First-principles data

perovskite sodium antimonate (Pnma, No. 62)
functional: r2SCAN+rVV10
unit cell volume: 223.8 Å³
number of atoms in the cell: 20

orthorhombic CsCuThSeS$_{2}$ (Cmcm, No. 63)
functional: r2SCAN
unit cell volume (Z = 4): 710.4 Å³

rock-salt GaN (Fm-3m)
functional: PBE
unit cell volume (8 atoms): 78.04 Å³

Cs2Na2SeTe (P4mm)
functional: PET-MAD-S 1.6 (machine-learned potential)
unit cell volume: 219.9 Å³
number of formula units Z: 1